DFT-r2SCAN predicts that Y2MnIr4Si3 in P-4m2, tetragonal has a plasma frequency of 2.06 eV, a rms Fermi velocity of 2.48 ×10⁵ m/s, a resistivity times mean free path of 35.2 ×10⁻¹⁶ Ω m², a lowest plasma frequency of 1.81 eV, a highest plasma frequency of 2.18 eV and a resistivity times mean free path along best axis of 33.1 ×10⁻¹⁶ Ω m².
DFT-r2SCAN gives NbCoRu2 in Amm2, orthorhombic a plasma frequency of 3.27 eV, a rms Fermi velocity of 2.23 ×10⁵ m/s, a resistivity times mean free path of 11.5 ×10⁻¹⁶ Ω m², a lowest plasma frequency of 2.77 eV, a highest plasma frequency of 3.68 eV and a resistivity times mean free path along best axis of 9.36 ×10⁻¹⁶ Ω m².
r2SCAN+rVV10 predicts that Rb3KPd2As2 in Pm has a plasma frequency of 1.87 eV, a rms Fermi velocity of 3.60 ×10⁵ m/s, a resistivity times mean free path of 54.3 ×10⁻¹⁶ Ω m², a lowest plasma frequency of 0.37 eV, a highest plasma frequency of 3.12 eV and a resistivity times mean free path along best axis of 20.0 ×10⁻¹⁶ Ω m².
DFT-r2SCAN gives Ca2YPd2 in P4/mbm, tetragonal a plasma frequency of 2.78 eV, a rms Fermi velocity of 3.31 ×10⁵ m/s, a resistivity times mean free path of 22.6 ×10⁻¹⁶ Ω m², a lowest plasma frequency of 2.58 eV, a highest plasma frequency of 3.15 eV and a resistivity times mean free path along best axis of 18.7 ×10⁻¹⁶ Ω m².
DFT-r2SCAN predicts that Nb2Ru5AlSi2 in P4/mbm, tetragonal has a plasma frequency of 2.70 eV, a rms Fermi velocity of 3.89 ×10⁵ m/s, a resistivity times mean free path of 28.7 ×10⁻¹⁶ Ω m², a lowest plasma frequency of 1.43 eV, a highest plasma frequency of 4.22 eV and a resistivity times mean free path along best axis of 12.9 ×10⁻¹⁶ Ω m².
DFT-r2SCAN predicts that CoNi5Pd2 in Immm has a plasma frequency of 5.47 eV, a rms Fermi velocity of 4.09 ×10⁵ m/s, a resistivity times mean free path of 8.57 ×10⁻¹⁶ Ω m², a lowest plasma frequency of 4.69 eV, a highest plasma frequency of 6.23 eV and a resistivity times mean free path along best axis of 6.11 ×10⁻¹⁶ Ω m².
DFT-r2SCAN predicts that YRuRh in Imma, orthorhombic has a plasma frequency of 4.35 eV, a rms Fermi velocity of 4.16 ×10⁵ m/s, a resistivity times mean free path of 11.4 ×10⁻¹⁶ Ω m², a lowest plasma frequency of 3.40 eV, a highest plasma frequency of 5.39 eV and a resistivity times mean free path along best axis of 7.52 ×10⁻¹⁶ Ω m².
DFT-r2SCAN predicts that LaRu2Ga3 in P6/mmm, hexagonal has a plasma frequency of 3.25 eV, a rms Fermi velocity of 2.92 ×10⁵ m/s, a resistivity times mean free path of 16.0 ×10⁻¹⁶ Ω m², a lowest plasma frequency of 2.36 eV, a highest plasma frequency of 4.53 eV and a resistivity times mean free path along best axis of 8.66 ×10⁻¹⁶ Ω m².
DFT-r2SCAN gives LaCo4 in I4/mmm, tetragonal a plasma frequency of 3.59 eV, a rms Fermi velocity of 3.45 ×10⁵ m/s, a resistivity times mean free path of 17.5 ×10⁻¹⁶ Ω m², a lowest plasma frequency of 2.71 eV, a highest plasma frequency of 3.96 eV and a resistivity times mean free path along best axis of 14.6 ×10⁻¹⁶ Ω m².
DFT-r2SCAN gives Ti2AuGa3 in Imm2, orthorhombic a plasma frequency of 1.90 eV, a rms Fermi velocity of 2.73 ×10⁵ m/s, a resistivity times mean free path of 41.0 ×10⁻¹⁶ Ω m², a lowest plasma frequency of 1.61 eV, a highest plasma frequency of 2.26 eV and a resistivity times mean free path along best axis of 29.7 ×10⁻¹⁶ Ω m².
DFT-r2SCAN gives MgNiSn2 in Cmcm, orthorhombic a plasma frequency of 4.99 eV, a rms Fermi velocity of 7.09 ×10⁵ m/s, a resistivity times mean free path of 15.4 ×10⁻¹⁶ Ω m², a lowest plasma frequency of 4.57 eV, a highest plasma frequency of 5.24 eV and a resistivity times mean free path along best axis of 14.3 ×10⁻¹⁶ Ω m².
DFT-r2SCAN gives Ti5NbFe4 in P4/mmm, tetragonal a plasma frequency of 3.12 eV, a rms Fermi velocity of 3.70 ×10⁵ m/s, a resistivity times mean free path of 20.5 ×10⁻¹⁶ Ω m², a lowest plasma frequency of 2.22 eV, a highest plasma frequency of 3.48 eV and a resistivity times mean free path along best axis of 16.5 ×10⁻¹⁶ Ω m².